crystal; space group; system; functional; result
Bi2MnSe4 (manganese bismuth selenide); C2/m; temp. 300 K; r2SCAN+rVV10; "phonon thermal conductivity (κph) 1.0 W/(m·K); lattice contribution to thermal conductivity in the isotopically pure limit 1.0 W/(m·K); lattice thermal conductivity of a polycrystal with 100 nm grains 0.87 W/(m·K); lattice thermal diffusivity 0.68 mm²/s; isochoric heat capacity Cv 1.53 MJ/(m³ K); heat-capacity-weighted mean anharmonic linewidth relative to frequency (%) 4.0"
Cd3ZnO4; Pmn21; -; derived from HSE06, and from the study of doping limits (r2SCAN, against HSE06's band edges); Fermi energy range ΔEF between the two doping limits 3.24 eV